With r2SCAN, we obtain for Ti2TaIr in Ama2 a G of 77.0 GPa, an E-modulus of 205 GPa, a Poisson ratio (ν) of 0.33, a ρ_calc of 12.2 g/cm³, a bulk modulus of 205 GPa and a universal anisotropy factor AU of 0.38.
Calculations on LiTl2CrCl6 in P-3m1 with r2SCAN+U+rVV10 yield a mean Bader charge on lithium atoms of 0.90 e, a mean Bader charge on thallium atoms of 0.80 e, a mean Bader charge on chromium atoms of 1.64 e and a mean Bader charge on chlorine atoms of -0.69 e.
Calculations on Na2LiGaAs2 in Cmce (calculated at 300 K) with r2SCAN yield a lattice contribution to the thermal conductivity of 2.4 W/(m K), a κ_lat without phonon-isotope scattering of 2.4 W/(m K), a lattice thermal conductivity of a polycrystal with 100 nm grains of 1.9 W/(m K), a lattice thermal diffusivity (D_lat) of 1.3 mm²/s, a volumetric specific heat at constant volume of 1.88 MJ/(m³ K) and a heat-capacity-weighted anharmonic phonon linewidth as a percentage of frequency of 1.7.
Calculations on Y4BiPTe2 in P2/m with r2SCAN+rVV10 yield a CIELAB lightness L* of 61, a CIELAB a* of -1, a CIELAB b* of -1 and a CIELAB chroma C* of 2.
With r2SCAN+rVV10, we obtain for Y5Sb4S in I4/m a mean Bader charge on yttrium atoms of 1.74 e, a mean Bader charge on antimony atoms of -1.79 e and a mean Bader charge on sulfur atoms of -1.57 e.
Calculations on Ti4PS5 in C2/m with r2SCAN yield a Vzz(P) of -0.33 ×10²¹ V/m² and a ηQ(P) of 0.89.
With r2SCAN+rVV10, we obtain for In(101) on GaN(11−20) (wurtzite structure) (remark: this method failed its lab check) a separation work of 1.17 J m⁻², a metal–substrate work of adhesion Wa (not exceeding 2σ_metal) of 1.03 J m⁻² and a Young–Dupré contact angle of 0 °.
Calculations on holes in strontium arsenide in Pnma with r2SCAN with spin–orbit coupling (remark: The undoped crystal's own electrons and holes change the coefficient by 10 μV/K or more up to 10¹⁸ per cm³ at 900 K, and the second set's often at heavier doping and lower temperature too. Those values hang on the gap, and on giving electrons and holes the same relaxation time. r2SCAN usually makes a gap too narrow) yield a Seebeck coefficient α for a doping density of 1e+18/cm³ at 900 K of 676 μV K⁻¹, a Seebeck coefficient α for a doping density of 1e+19/cm³ at 900 K of 498 μV K⁻¹, a Seebeck coefficient α for a doping density of 1e+20/cm³ at 900 K of 305 μV K⁻¹ and a Seebeck coefficient α for a doping density of 1e+21/cm³ at 900 K of 135 μV K⁻¹.
Calculations on Rh14IrCu in Amm2 with r2SCAN yield a calculated fundamental gap including spin–orbit effects of 0.00 eV.
With r2SCAN+U, we obtain for YCrF6 in Fm-3m (remark: has imaginary modes; without LO-TO splitting) a top zone-centre optical mode of 650 1/cm.
With r2SCAN with HSE06 band edges, we obtain for a niobium atom occupying a zirconium lattice site (NbZr) in Zr5Ti7O24 in Pc (2a site at (0, 0.08, 0)) a (0/+) donor level above the valence band of 4.09 eV and a (0/+) donor level below the conduction band of 0.75 eV.
With HSE06, we obtain for orthorhombic bilayer lanthanum nickelate in Cmcm a calculated band gap Eg of 1.96 eV.